DFT results

Q: What does r2SCAN meta-GGA give for NbCo<sub>47</sub>Ga<sub>16</sub> [Fmm2]?
A: The unit cell volume is 2975 Å³ and the number of formula units Z is 4.

Q: What does EAM (force field) give for CoAu<sub>5</sub> [P4/mmm]?
A: The cell volume (6 atoms) is 95.89 Å³.

Task: estimate the GGA-PBEsol result for TaNbSe<sub>5</sub> [P2/m].
Answer: cell volume V (14 atoms) 385.4 Å³ and volume per atom 27.53 Å³

Task: estimate the mBEEF result for BeHgSi<sub>2</sub>N<sub>4</sub> [C222].
Answer: unit cell volume (Z = 2) 246.5 Å³ and volume per atom 15.41 Å³

Task: estimate the r2SCAN meta-GGA result for NiGeO3 [R3c] (remark: not the ground state).
Answer: unit cell volume (hexagonal axes) 282.0 Å³ and number of atoms in the cell 30

Q: What does r2SCAN+rVV10 give for C12H6N2O4Pb [Pmn21]?
A: The unit cell volume is 513.5 Å³ and the number of formula units Z is 2.

Task: estimate the PET-OMat-S (machine-learned potential) result for FeCo<sub>2</sub>Pt<sub>5</sub> [Imma].
Answer: cell volume V (32 atoms) 453.9 Å³

Q: What does r2SCAN+rVV10 give for NiAs-type VTe?
A: The unit cell volume (4 atoms) is 90.80 Å³.

Q: What does r2SCAN+rVV10 give for Co(C<sub>4</sub>H<sub>6</sub>N<sub>8</sub>)(N<sub>3</sub>)<sub>2</sub> [P-1]?
A: The volume of the unit cell is 248.2 Å³, the number of formula units Z is 1 and the volume per atom is 9.930 Å³.

Task: estimate the GGA-PBE result for Cs2PbI4 [Fd-3m].
Answer: volume of the unit cell 3529 Å³ and number of formula units Z 8

Task: estimate the GGA-PBEsol result for MnCu<sub>5</sub> [Amm2] (remark: not the ground state).
Answer: volume of the unit cell 139.7 Å³ and number of formula units Z 2

Task: estimate the OFR2 result for La<sub>3</sub>Au<sub>2</sub> [R-3c].
Answer: conventional cell volume (hexagonal axes) 866.6 Å³ and number of formula units Z 6

Q: What does OFR2 give for PtSe<sub>2</sub> [P-3m1]?
A: The cell volume V (Z = 1) is 62.91 Å³.

Q: What does GGA-PBEsol give for TiMoCu [P4/nmm]?
A: The cell volume (Z = 2) is 85.09 Å³ and the volume per atom is 14.18 Å³.

Q: What does r2SCAN+rVV10 give for MnSbS<sub>2</sub>Br [C2/m]?
A: The unit-cell volume (Z = 4) is 456.4 Å³ and the volume per atom is 22.82 Å³.

Q: What does AM05 give for InSn [Fddd]?
A: The cell volume (Z = 8) is 426.1 Å³.